{"formula": "HgLi2GeSe4", "sg": "I-42m", "xc": "r²SCAN+rVV10 shifted to the HSE06 gap", "calculated optical absorption onset relative to E_g [eV]": 0.05, "threshold energy for direct absorption of 10 per micrometer [eV]": 2.79, "direct optical absorption coefficient α at λ = 589 nm [per μm]": 2.5, "theoretical maximum power conversion efficiency of a 0.5 μm thick solar cell from direct absorption [%]": 22.4}
{"formula": "Cr2YS4", "sg": "Imma", "xc": "r²SCAN shifted to the HSE06 gap", "calculated optical absorption onset relative to E_g [eV]": 0.36, "threshold energy for direct absorption of 10 per micrometer [eV]": 2.21, "direct optical absorption coefficient α at λ = 589 nm [per μm]": 4.3, "theoretical maximum power conversion efficiency of a 0.5 μm thick solar cell from direct absorption [%]": 17.8}
{"formula": "FeNiCuF6", "sg": "P42nm", "xc": "r²SCAN+U shifted to the HSE06 gap", "calculated optical absorption onset relative to E_g [eV]": 0.01, "threshold energy for direct absorption of 10 per micrometer [eV]": 1.29, "direct optical absorption coefficient α at λ = 589 nm [per μm]": 1.5}
{"formula": "AlYTe3", "sg": "Ama2", "xc": "r²SCAN+rVV10 shifted to the HSE06 gap", "calculated optical absorption onset relative to E_g [eV]": 0.45, "threshold energy for direct absorption of 10 per micrometer [eV]": 2.56, "direct optical absorption coefficient α at λ = 589 nm [per μm]": 1.3, "theoretical maximum power conversion efficiency of a 0.5 μm thick solar cell from direct absorption [%]": 17.2}
{"formula": "Mg4SiTe6", "sg": "Cc", "xc": "r²SCAN+rVV10 shifted to the HSE06 gap", "calculated optical absorption onset relative to E_g [eV]": 0.85, "threshold energy for direct absorption of 10 per micrometer [eV]": 3.18, "direct optical absorption coefficient α at λ = 589 nm [per μm]": 0.73, "theoretical maximum power conversion efficiency of a 0.5 μm thick solar cell from direct absorption [%]": 14.4}
{"formula": "Cs3Ag2O4", "sg": "Cmcm", "xc": "r²SCAN shifted to the HSE06 gap", "calculated optical absorption onset relative to E_g [eV]": 0.04, "threshold energy for direct absorption of 10 per micrometer [eV]": 2.10, "theoretical maximum power conversion efficiency of a 0.5 μm thick solar cell from direct absorption [%]": 15.5}
{"formula": "Cs2RbNbBr8", "sg": "P2/m", "xc": "r²SCAN+rVV10 shifted to the HSE06 gap", "calculated optical absorption onset relative to E_g [eV]": 0.14, "threshold energy for direct absorption of 10 per micrometer [eV]": 1.81, "direct optical absorption coefficient α at λ = 589 nm [per μm]": 3.4, "theoretical maximum power conversion efficiency of a 0.5 μm thick solar cell from direct absorption [%]": 24.8}
{"formula": "pyrargyrite (Ag3SbS3)", "sg": "R3c", "xc": "r²SCAN shifted to the HSE06 gap", "calculated optical absorption onset relative to E_g [eV]": 0.85, "threshold energy for direct absorption of 10 per micrometer [eV]": 2.81, "direct optical absorption coefficient α at λ = 589 nm [per μm]": 0.00, "theoretical maximum power conversion efficiency of a 0.5 μm thick solar cell from direct absorption [%]": 8.4}
{"formula": "MoV2RbO8", "sg": "P-1", "xc": "r²SCAN+U shifted to the HSE06 gap", "calculated optical absorption onset relative to E_g [eV]": 0.08, "threshold energy for direct absorption of 10 per micrometer [eV]": 3.06, "direct optical absorption coefficient α at λ = 589 nm [per μm]": 1.5, "theoretical maximum power conversion efficiency of a 0.5 μm thick solar cell from direct absorption [%]": 26.8}
{"formula": "Mg2PoS", "sg": "I-42d", "xc": "r²SCAN shifted to the HSE06 gap + spin-orbit coupling", "calculated optical absorption onset relative to E_g [eV]": 0.14, "threshold energy for direct absorption of 10 per micrometer [eV]": 3.30, "direct optical absorption coefficient α at λ = 589 nm [per μm]": 0.78, "theoretical maximum power conversion efficiency of a 0.5 μm thick solar cell from direct absorption [%]": 18.5}
{"formula": "NbRb2I5Cl", "sg": "I4mm", "xc": "r²SCAN+rVV10 shifted to the HSE06 gap", "calculated optical absorption onset relative to E_g [eV]": 0.50, "threshold energy for direct absorption of 10 per micrometer [eV]": 2.49, "direct optical absorption coefficient α at λ = 589 nm [per μm]": 2.6, "theoretical maximum power conversion efficiency of a 0.5 μm thick solar cell from direct absorption [%]": 17.7}
{"formula": "MoTeS", "sg": "R3m", "xc": "r²SCAN+rVV10 shifted to the HSE06 gap", "calculated optical absorption onset relative to E_g [eV]": 0.90, "threshold energy for direct absorption of 10 per micrometer [eV]": 1.86, "direct optical absorption coefficient α at λ = 589 nm [per μm]": 19, "theoretical maximum power conversion efficiency of a 0.5 μm thick solar cell from direct absorption [%]": 10.7}
{"formula": "UMnPb2O6", "sg": "C2/m", "xc": "r²SCAN+U shifted to the HSE06 gap", "calculated optical absorption onset relative to E_g [eV]": 0.72, "threshold energy for direct absorption of 10 per micrometer [eV]": 3.26, "direct optical absorption coefficient α at λ = 589 nm [per μm]": 0.00, "theoretical maximum power conversion efficiency of a 0.5 μm thick solar cell from direct absorption [%]": 7.9}
{"formula": "IrNiNaO4", "sg": "Imma", "xc": "r²SCAN+U shifted to the HSE06 gap", "calculated optical absorption onset relative to E_g [eV]": 0.01, "threshold energy for direct absorption of 10 per micrometer [eV]": 1.64, "direct optical absorption coefficient α at λ = 589 nm [per μm]": 30, "theoretical maximum power conversion efficiency of a 0.5 μm thick solar cell from direct absorption [%]": 31.0}
{"formula": "ZnGe2VO6", "sg": "P21/c", "xc": "r²SCAN+U shifted to the HSE06 gap", "calculated optical absorption onset relative to E_g [eV]": 0.09, "threshold energy for direct absorption of 10 per micrometer [eV]": 5.18, "direct optical absorption coefficient α at λ = 589 nm [per μm]": 1.3, "theoretical maximum power conversion efficiency of a 0.5 μm thick solar cell from direct absorption [%]": 24.5}
{"formula": "Sc2Ag3YTe6", "sg": "C2/m", "xc": "r²SCAN+rVV10 shifted to the HSE06 gap", "calculated optical absorption onset relative to E_g [eV]": 0.56, "threshold energy for direct absorption of 10 per micrometer [eV]": 2.09, "direct optical absorption coefficient α at λ = 589 nm [per μm]": 11, "theoretical maximum power conversion efficiency of a 0.5 μm thick solar cell from direct absorption [%]": 17.1}
{"formula": "PtGe2Te2S2", "sg": "C2/m", "xc": "r²SCAN+rVV10 shifted to the HSE06 gap", "calculated optical absorption onset relative to E_g [eV]": 0.67, "threshold energy for direct absorption of 10 per micrometer [eV]": 1.44, "direct optical absorption coefficient α at λ = 589 nm [per μm]": 43, "theoretical maximum power conversion efficiency of a 0.5 μm thick solar cell from direct absorption [%]": 9.2}
{"formula": "Na3Y3IrO8", "sg": "R-3m", "xc": "r²SCAN shifted to the HSE06 gap", "calculated optical absorption onset relative to E_g [eV]": 0.14, "threshold energy for direct absorption of 10 per micrometer [eV]": 2.72, "direct optical absorption coefficient α at λ = 589 nm [per μm]": 0.73, "theoretical maximum power conversion efficiency of a 0.5 μm thick solar cell from direct absorption [%]": 9.9}
{"formula": "TlRb3Te4", "sg": "Immm", "xc": "r²SCAN shifted to the HSE06 gap + spin-orbit coupling", "calculated optical absorption onset relative to E_g [eV]": 0.24, "threshold energy for direct absorption of 10 per micrometer [eV]": 1.84, "theoretical maximum power conversion efficiency of a 0.5 μm thick solar cell from direct absorption [%]": 10.0}
{"formula": "NpMnCd2O6", "sg": "R-3", "xc": "r²SCAN+U shifted to the HSE06 gap", "calculated optical absorption onset relative to E_g [eV]": 0.28, "threshold energy for direct absorption of 10 per micrometer [eV]": 2.14, "direct optical absorption coefficient α at λ = 589 nm [per μm]": 4.9, "theoretical maximum power conversion efficiency of a 0.5 μm thick solar cell from direct absorption [%]": 17.7}
{"formula": "ZrRb2S3", "sg": "Cmcm", "xc": "r²SCAN+rVV10 shifted to the HSE06 gap", "calculated optical absorption onset relative to E_g [eV]": 0.03, "threshold energy for direct absorption of 10 per micrometer [eV]": 2.86, "direct optical absorption coefficient α at λ = 589 nm [per μm]": 0.00, "theoretical maximum power conversion efficiency of a 0.5 μm thick solar cell from direct absorption [%]": 9.7}
{"formula": "MgMnVP2O8F2", "sg": "P-1", "xc": "r²SCAN+U shifted to the HSE06 gap", "calculated optical absorption onset relative to E_g [eV]": 0.00, "threshold energy for direct absorption of 10 per micrometer [eV]": 1.55, "theoretical maximum power conversion efficiency of a 0.5 μm thick solar cell from direct absorption [%]": 26.3}
{"formula": "FeTa2O6", "sg": "P42/mnm", "xc": "r²SCAN+U shifted to the HSE06 gap", "calculated optical absorption onset relative to E_g [eV]": 0.50, "threshold energy for direct absorption of 10 per micrometer [eV]": 3.87, "direct optical absorption coefficient α at λ = 589 nm [per μm]": 0.00, "theoretical maximum power conversion efficiency of a 0.5 μm thick solar cell from direct absorption [%]": 4.1}
{"formula": "VO5Se", "sg": "C2/c", "xc": "r²SCAN shifted to the HSE06 gap", "calculated optical absorption onset relative to E_g [eV]": 0.24, "threshold energy for direct absorption of 10 per micrometer [eV]": 4.34, "direct optical absorption coefficient α at λ = 589 nm [per μm]": 0.00, "theoretical maximum power conversion efficiency of a 0.5 μm thick solar cell from direct absorption [%]": 5.2}
{"formula": "Ag2CdSiTe3S", "sg": "Cm", "xc": "r²SCAN+rVV10 shifted to the HSE06 gap", "calculated optical absorption onset relative to E_g [eV]": 0.26, "threshold energy for direct absorption of 10 per micrometer [eV]": 2.47, "direct optical absorption coefficient α at λ = 589 nm [per μm]": 6.4, "theoretical maximum power conversion efficiency of a 0.5 μm thick solar cell from direct absorption [%]": 26.1}
{"formula": "ZnNa4P2", "sg": "R-3m", "xc": "r²SCAN+rVV10 shifted to the HSE06 gap", "calculated optical absorption onset relative to E_g [eV]": 0.68, "threshold energy for direct absorption of 10 per micrometer [eV]": 2.86, "direct optical absorption coefficient α at λ = 589 nm [per μm]": 0.34, "theoretical maximum power conversion efficiency of a 0.5 μm thick solar cell from direct absorption [%]": 13.1}
{"formula": "PaNdN2Se", "sg": "I4mm", "xc": "r²SCAN shifted to the HSE06 gap", "remark": "4f levels left out", "calculated optical absorption onset relative to E_g [eV]": 0.19, "threshold energy for direct absorption of 10 per micrometer [eV]": 3.03, "direct optical absorption coefficient α at λ = 589 nm [per μm]": 0.00, "theoretical maximum power conversion efficiency of a 0.5 μm thick solar cell from direct absorption [%]": 9.3}
{"formula": "PuFeLiO6", "sg": "P42nm", "xc": "r²SCAN shifted to the HSE06 gap", "calculated optical absorption onset relative to E_g [eV]": 0.03, "threshold energy for direct absorption of 10 per micrometer [eV]": 2.53, "direct optical absorption coefficient α at λ = 589 nm [per μm]": 0.00, "theoretical maximum power conversion efficiency of a 0.5 μm thick solar cell from direct absorption [%]": 12.5}
{"formula": "V2RhAg2S6", "sg": "P-1", "xc": "r²SCAN shifted to the HSE06 gap", "calculated optical absorption onset relative to E_g [eV]": 0.09, "threshold energy for direct absorption of 10 per micrometer [eV]": 2.22, "direct optical absorption coefficient α at λ = 589 nm [per μm]": 2.7, "theoretical maximum power conversion efficiency of a 0.5 μm thick solar cell from direct absorption [%]": 25.4}